MoTi [No. 123] by MACE-MPA-0 (machine-learned potential) => conventional cell volume (2 atoms) 31.91 Å³
SnNi2Pr2 [No. 71] by r2SCAN meta-GGA => unit cell volume 217.9 Å³, number of formula units Z 2
Pb2In2KCs [No. 99] by PET-MAD-S 1.6 (machine-learned potential) => cell volume V (6 atoms) 228.0 Å³
Ni4PtCo [No. 10] by r2SCAN+rVV10 => volume of the conventional unit cell (6 atoms) 68.27 Å³, volume per atom 11.38 Å³